{"formula": "OsOBr2", "sg": "Immm, no. 71", "xc": "r2SCAN+rVV10", "quadrupole coupling size (Br) [MHz]": 333, "highest NQR line (Br) [MHz]": 170}
{"formula": "Cu2MnO4", "sg": "I41/amd, no. 141", "xc": "r2SCAN+U", "quadrupole coupling size (Mn) [MHz]": 9.43, "highest NQR line (Mn) [MHz]": 2.83, "field gradient Vzz (O) [×10²¹ V/m²]": -10.7, "field gradient's asymmetry (O)": 0.04, "quadrupole coupling size (O) [MHz]": 6.61, "highest NQR line (O) [MHz]": 1.98}
{"formula": "BaSrAuO3", "sg": "C2/m, no. 12", "xc": "r2SCAN", "quadrupole coupling size (Sr) [MHz]": 42.9, "highest NQR line (Sr) [MHz]": 7.16}
{"formula": "TaNiZn", "sg": "P-62m, no. 189", "xc": "r2SCAN", "quadrupole coupling size (Zn) [MHz]": 8.05, "highest NQR line (Zn) [MHz]": 2.26}